DFT results

formula; theory; mean bond length between the S site and its 4 nearest neighbours [angstrom]
monoclinic Cu2SiS3; HSE06 hybrid DFT; 2.263